First-principles data

Calculations on Ca₄LaGa₅ [P4/mmm] with r2SCAN yield a ΔE_hull of 81 meV atom⁻¹, a cohesive energy of 3.15 eV atom⁻¹, a total density of states (TDOS) at E_F of 0.50 per eV per atom, a γ_band of 11.8 mJ/(mol K²) and a ρ_calc of 4.34 g/cc.